At the PBEsol+DMFT at 600 K with a fixed double counting, paramagnetic level, V3PN in Cmcm shows a DMFT bandgap Eg in the PM phase of 0.0 eV, a m*/m_band (DMFT) of 1.3, a Sommerfeld constant per formula unit calculated within DMFT of 11.5 mJ/(mol K²), a maximum DMFT instantaneous local moment √⟨m_z²⟩ of 1.83 μB and a largest long-lived local moment of the paramagnet along a single axis from dynamical mean-field theory of 0.2 μB. Experiment gives it a band gap of 0 eV (filled Re3B type, a metal, no gap).
According to DFT (r2SCAN), KFe2S3 in No. 63 has an elastic shear modulus of 11 GPa and a Young's modulus of 29 GPa.
According to optB88-vdW, ScAl2N3 in No. 119 (remark: doubtful) has a direction-averaged hole mass mh (harmonic mean) of 1.812 m_e.
According to DFT (LDA), AuAgIn in No. 216 has an average volume per atom of 20.9 Å^3/atom.
According to MACE-MPA-0+D3(BJ) (machine-learned potential), AlB2N3 in No. 119 (+0.8% (001) biaxial strain) has a strain energy per atom of 1.433 meV/atom and an average in-plane normal stress (+ tensile, − compressive) of 3.964 GPa.
At the r2SCAN+rVV10 level, Rb2AgTaS4 in Fddd shows a mass density of 4.21 g cm⁻³, a decomposition energy ΔEd (compound minus competing phases) of -10 meV/atom and a cohesive energy of the solid of 4.39 eV/atom.
According to r2SCAN+U, Fe4O5 in No. 12 has a maximum atomic magnetic moment μ_max of 3.81 μB, a μ0M of 0.00 T and a ferromagnetic stabilization energy relative to the lowest competing magnetic order of -116 meV per magnetic atom.
According to DFT (r2SCAN), KCrSnS4 in No. 6 has a mass density of 3.25 g cm⁻³ and a cohesive energy of the solid of 3.78 eV/atom. When KCrSnS4 (trigonal) is measured, the density is 3.06 g/cm³ (115 K, calculated from X-ray cell).